DFT results

With r2SCAN, we obtain for Rh2Zn11 in I-43m a superconducting gap of 0.039 meV, a London penetration depth of 51 nm, a coherence length of 2500 nm, a Sommerfeld coefficient with phonon enhancement of 12 mJ/(K² mol of formula units), a states of both spins at Fermi level of 0.27 per eV per atom and a plasma energy of 4.6 eV.
With PBEsol + spin-orbit coupling, we obtain for Ta$_{4}$N$_{5}$ in No. 87 a superconducting gap of 0.82 meV, a gap spread of 45 %, a London penetration depth of 47 nm, a coherence length of 130 nm, a Sommerfeld coefficient with phonon enhancement of 6.0 mJ/(K² mol of formula units) and a states of both spins at Fermi level of 0.17 per eV per atom.
Calculations on MgZn2-type Mg$_{2}$Ba with r2SCAN yield a superconducting gap of 0.032 meV, a London penetration depth of 78 nm, a coherence length of 1900 nm, a Sommerfeld coefficient with phonon enhancement of 7.2 mJ/(K² mol of formula units), a states of both spins at Fermi level of 0.72 per eV per atom and a plasma energy of 3.0 eV.
Calculations on Nb4GaSnC2 in P-6m2 with r2SCAN yield a superconducting gap of 0.56 meV, a gap spread of 54 %, a London penetration depth of 52 nm, a coherence length of 130 nm, a Sommerfeld coefficient with phonon enhancement of 14 mJ/(K² mol of formula units) and a states of both spins at Fermi level of 0.46 per eV per atom.
With r2SCAN, we obtain for CuPt$_{2}$Mg$_{3}$Y$_{3}$ in No. 189 a superconducting gap of 0.069 meV, a London penetration depth of 62 nm, a coherence length of 860 nm, a Sommerfeld coefficient with phonon enhancement of 22 mJ/(K² mol of formula units), a states of both spins at Fermi level of 0.72 per eV per atom and a plasma energy of 3.8 eV.
Calculations on Al$_{5}$InLa$_{5}$ in No. 187 with r2SCAN yield a superconducting gap of 0.11 meV, a London penetration depth of 110 nm, a coherence length of 340 nm, a Sommerfeld coefficient with phonon enhancement of 23 mJ/(K² mol of formula units), a states of both spins at Fermi level of 0.60 per eV per atom and a plasma energy of 2.1 eV.
Calculations on Ti$_{4}$ZnN$_{3}$ in No. 194 with r2SCAN yield a superconducting gap of 0.75 meV, a gap spread of 150 %, a London penetration depth of 83 nm, a coherence length of 45 nm, a Sommerfeld coefficient with phonon enhancement of 17 mJ/(K² mol of formula units) and a states of both spins at Fermi level of 0.53 per eV per atom.
With r2SCAN, we obtain for Sn$_{2}$Sc in No. 141 a superconducting gap of 0.17 meV, a gap spread of 29 %, a London penetration depth of 56 nm, a coherence length of 450 nm, a Sommerfeld coefficient with phonon enhancement of 5.7 mJ/(K² mol of formula units) and a states of both spins at Fermi level of 0.53 per eV per atom.
With PBEsol + spin-orbit coupling, we obtain for Sr3Ir4Sn4 in I-43m a superconducting gap of 0.36 meV, a gap spread of 21 %, a London penetration depth of 130 nm, a coherence length of 70 nm, a Sommerfeld coefficient with phonon enhancement of 38 mJ/(K² mol of formula units) and a states of both spins at Fermi level of 0.90 per eV per atom.
With r2SCAN, we obtain for ZrGeSb in No. 129 a superconducting gap of 0.023 meV, a London penetration depth of 52 nm, a coherence length of 4800 nm, a Sommerfeld coefficient with phonon enhancement of 3.0 mJ/(K² mol of formula units), a states of both spins at Fermi level of 0.32 per eV per atom and a plasma energy of 4.5 eV.
Calculations on SnV$_{6}$Sb in No. 200 with PBEsol + spin-orbit coupling yield a superconducting gap of 0.49 meV, a gap spread of 69 %, a London penetration depth of 89 nm, a coherence length of 62 nm, a Sommerfeld coefficient with phonon enhancement of 25 mJ/(K² mol of formula units) and a states of both spins at Fermi level of 0.82 per eV per atom.
Calculations on TiW in Amm2 with r2SCAN yield a superconducting gap of 0.25 meV, a gap spread of 38 %, a London penetration depth of 54 nm, a coherence length of 210 nm, a Sommerfeld coefficient with phonon enhancement of 6.4 mJ/(K² mol of formula units) and a states of both spins at Fermi level of 0.90 per eV per atom.